SrNbNO2 (space group P4mm), strained +3% in shear between [100] and [001]
functional: GGA-PBEsol
lowest zone-center optical phonon frequency (negative if imaginary): 129.9 cm⁻¹
average ε_∞: 5.742
n_∞ (orientational average): 2.396

intermetallic RuRh4Al5 (space group P4/mmm)
functional: HSE06
lowest zone-center optical phonon frequency (negative if imaginary): 80.73 cm⁻¹

Ca2LaO3 (calcium lanthanum oxide) (space group P-3m1)
functional: MACE-MPA-0 (machine-learned potential)
lowest zone-center optical phonon frequency (negative if imaginary): 89.93 cm⁻¹

KNa2Au3BiSb (space group R3m)
functional: PET-OMat-S+D3(BJ) (machine-learned potential)
lowest zone-center optical phonon frequency (negative if imaginary): 26.68 cm⁻¹